Calculated properties

- CaCdI4 in C2/m, sheet, 1 layer: r²SCAN+D3(BJ)+SOC cleaving energy 0.18 J/m²
- MnFe5PdNi3 in P4mm: PBEsol+DMFT maximum long-time d-shell magnetic moment in the paramagnetic phase 3.160 μB, maximum instantaneous local moment of a d shell 3.441 μB
- AgZn2GaS4 in #121: r²SCAN+rVV10 formation energy from the elements -0.79 eV/atom
- Cu4NiSi2S7 in #1: r²SCAN me* at 33° from the ab-plane normal 2.6 m0, effective electron mass at 18° to the b* axis 18 m0, me* at 32° from the (100) plane normal 41 m0
- vanadium (V) in #229, (411) face: r²SCAN vacuum work function 3.81 eV; vs experiment: V (Im-3m): work function 4.1 eV
- vanadium oxyphosphate (VO(PO4)) in #85: G0W0 from r²SCAN theoretical spin-orbit-corrected G0W0 minimum direct gap 4.10 eV, smallest vertical gap minus band gap by single-shot GW including spin-orbit effects 0.08 eV
- Ta2Ru3In in P4/mmm: r²SCAN magnitude of CQ(In) 71.6 MHz, frequency of the uppermost In NQR line 11.9 MHz
- Ca2Pt6SiB in #166: r²SCAN 400–700 nm absorption cross section per volume of a sphere in water in the small-particle limit 17 μm²/μm³, 700–1350 nm absorption cross section per volume of a sphere in water in the small-particle limit 5.0 μm²/μm³